Q: What does r2SCAN give for Ni8PtSi4B2 (space group I-42m)?
A: The 3d-projected local density of states at the Fermi level per eV per nickel atom is 0.39, the 5d-projected local density of states at the Fermi level per eV per platinum atom is 0.18, the 3p-projected local density of states at the Fermi level per eV per silicon atom is 0.23 and the 2p-projected local density of states at the Fermi level per eV per boron atom is 0.17.

Q: What does r2SCAN give for SrMg5Cu2 intermetallic (space group Immm)?
A: The 4d-projected local density of states at the Fermi level per eV per strontium atom is 1.04 and the 3d-projected local density of states at the Fermi level per eV per copper atom is 0.057.

Q: What does r2SCAN give for ZrRuAu2 intermetallic (space group P4/mmm)?
A: The 4d-projected local density of states at the Fermi level per eV per zirconium atom is 0.11, the 4d-projected local density of states at the Fermi level per eV per ruthenium atom is 0.087 and the 5d-projected local density of states at the Fermi level per eV per gold atom is 0.063.

Q: What does r2SCAN give for LaAu7Ga5 intermetallic (space group Imm2)?
A: The 5d-projected local density of states at the Fermi level per eV per lanthanum atom is 0.46, the 4f-projected local density of states at the Fermi level per eV per lanthanum atom is 0.068, the 5d-projected local density of states at the Fermi level per eV per gold atom is 0.069, the 4s-projected local density of states at the Fermi level per eV per gallium atom is 0.072 and the 4p-projected local density of states at the Fermi level per eV per gallium atom is 0.20.

Task: estimate the r2SCAN result for Ca3Ag4In7 intermetallic (space group C2/m).
Answer: 3d-projected local density of states at the Fermi level per eV per calcium atom 0.41, 4d-projected local density of states at the Fermi level per eV per silver atom 0.046, 5s-projected local density of states at the Fermi level per eV per indium atom 0.065 and 5p-projected local density of states at the Fermi level per eV per indium atom 0.40

Task: estimate the r2SCAN result for the strontium palladium platinum germanide SrPdPtGe2 (space group P4/nmm).
Answer: 4d-projected local density of states at the Fermi level per eV per strontium atom 0.41, 4d-projected local density of states at the Fermi level per eV per palladium atom 0.30, 5d-projected local density of states at the Fermi level per eV per platinum atom 0.26, 4s-projected local density of states at the Fermi level per eV per germanium atom 0.052 and 4p-projected local density of states at the Fermi level per eV per germanium atom 0.49

Q: What does r2SCAN give for molybdenum antimonide (space group Im-3m)?
A: The 4d-projected local density of states at the Fermi level per eV per molybdenum atom is 1.54, the 5s-projected local density of states at the Fermi level per eV per antimony atom is 0.022 and the 5p-projected local density of states at the Fermi level per eV per antimony atom is 0.56.

Task: estimate the r2SCAN result for V2WCr intermetallic (space group Fm-3m).
Answer: 3d-projected local density of states at the Fermi level per eV per vanadium atom 0.59, 5d-projected local density of states at the Fermi level per eV per tungsten atom 0.40 and 3d-projected local density of states at the Fermi level per eV per chromium atom 0.70

Task: estimate the r2SCAN result for Ni9InGa2 intermetallic (space group P4/mmm).
Answer: 3d-projected local density of states at the Fermi level per eV per nickel atom 0.62, 5s-projected local density of states at the Fermi level per eV per indium atom 0.13, 5p-projected local density of states at the Fermi level per eV per indium atom 0.14, 4s-projected local density of states at the Fermi level per eV per gallium atom 0.11 and 4p-projected local density of states at the Fermi level per eV per gallium atom 0.14

Task: estimate the r2SCAN result for the lanthanum gold silicide La2Au5Si3 (space group Ibam).
Answer: 5d-projected local density of states at the Fermi level per eV per lanthanum atom 0.73, 4f-projected local density of states at the Fermi level per eV per lanthanum atom 0.097, 5d-projected local density of states at the Fermi level per eV per gold atom 0.11 and 3p-projected local density of states at the Fermi level per eV per silicon atom 0.41

Q: What does r2SCAN give for La2IrAl3 intermetallic (space group P6_3/mmc)?
A: The 5d-projected local density of states at the Fermi level per eV per lanthanum atom is 0.91, the 4f-projected local density of states at the Fermi level per eV per lanthanum atom is 0.093, the 5d-projected local density of states at the Fermi level per eV per iridium atom is 0.54 and the 3p-projected local density of states at the Fermi level per eV per aluminum atom is 0.18.

Task: estimate the r2SCAN result for HfZrSbP (space group P-3m1).
Answer: 5d-projected local density of states at the Fermi level per eV per hafnium atom 0.42, 4d-projected local density of states at the Fermi level per eV per zirconium atom 0.39, 5s-projected local density of states at the Fermi level per eV per antimony atom 0.006, 5p-projected local density of states at the Fermi level per eV per antimony atom 0.037 and 3p-projected local density of states at the Fermi level per eV per phosphorus atom 0.021